Computed values

r2SCAN+rVV10 run on Au2Cl3 [Fdd2, orthorhombic] finished: electron effective mass along the a axis = 4.7 m_0, electron effective mass along [010] = 5.6 m_0, c-axis electron effective mass = 8.0 m_0
r2SCAN+rVV10 run on GaHf4Se8 [R-3m, rhombohedral] finished: Ga 4s PDOS at EF (states/eV/Ga atom) = 0.062, Ga 4p PDOS at EF (states/eV/Ga atom) = 0.021, Hf 5d PDOS at EF (states/eV/Hf atom) = 0.74, Se 4p PDOS at EF (states/eV/Se atom) = 0.088
hybrid DFT (HSE06) run on Ba2SnAs2 [P2_1/c, monoclinic] finished: calculated bandgap = 0.81 eV
DFT (r2SCAN) run on Ac2TcO6 [P2_1/c, monoclinic] finished: unsigned on-site spin magnetic moment (Tc, w/ SOC) = 0.51 Bohr magnetons, net spin magnetic moment including spin–orbit interaction = 1.00 μB per formula unit
r2SCAN with HSE06 band edges run on scheelite-type scandium orthovanadate, Sc-site vacancy (v_Sc) finished: trap level Et − Ev (-3/-1) = 1.30 eV, trap depth Ec − Et (-3/-1) = 2.68 eV
hybrid DFT (HSE06) run on KSnGaF6 [P312, trigonal] finished: calculated bandgap = 4.91 eV
r2SCAN+D3(BJ) run on Sr3Bi2Se6 [R-3m, rhombohedral] (remark: without LO-TO splitting) finished: highest-frequency Γ mode without LO–TO splitting = 204 cm⁻¹
r2SCAN with HSE06 band edges run on Ag2HgSiS4 [Pmn2_1, orthorhombic], P dopant on a Si site (PSi), in the growth that favours it most finished: defect formation enthalpy with the Fermi energy at midgap = 0.26 eV
DFT (r2SCAN) run on FeRh2In [Fm-3m, cubic] finished: lowest zone-center optical phonon frequency (negative if imaginary) = 162.2 cm⁻¹
hybrid DFT (HSE06) run on CaIrAsO6 [P-31c, trigonal] finished: calculated bandgap = 1.26 eV
r2SCAN with HSE06 band edges run on Bi3In5S12 [C2/m, monoclinic], N dopant on a S site (NS), site 4i at 0.19 0 0.35 finished: number of unpaired electrons in the +3 charge state = 2, number of unpaired electrons in the -1 charge state = 0.00
hybrid DFT (HSE06) run on FrRbNaSb [P-3m1, trigonal] finished: calculated bandgap = 0.78 eV
DFT (r2SCAN) run on Ra2LaPaO6 [C2/m, monoclinic] finished: formation energy relative to the convex hull = 0.0 meV atom⁻¹, cohesive energy per atom = 6.54 eV/atom, crystallographic density Dx = 8.24 g/cm³, formation energy with SOC = -3.523 eV/atom
DFT (r2SCAN) run on RbAg2F5 [C2/c, monoclinic] finished: Vzz(Rb) = -3.38 ×10²¹ V/m², asymmetry parameter of the electric field gradient at Rb = 0.05, absolute value of eQV_zz/h at the rubidium nucleus = 10.9 MHz, highest NQR transition frequency for Rb = 5.46 MHz
DFT (r2SCAN) run on calcium ferrite-type CaAl2O4 finished: per-axis rms displacement of Ca atoms from equilibrium at 298 K = 0.061 Å, per-axis rms displacement of Al atoms from equilibrium at 298 K = 0.056 Å, per-axis rms displacement of O atoms from equilibrium at 298 K = 0.060 Å
DFT (r2SCAN) run on amorphous Ga2O3, interstitial Mg, mean over sites (remark: the same calculation in HSE06 failed its lab check; a learned potential made the glass; only 1 of 6 sites gave a value) finished: trap level Et − Ev (+1/+2) = 2.79 eV, trap level Et − Ev (0/+1) = 2.43 eV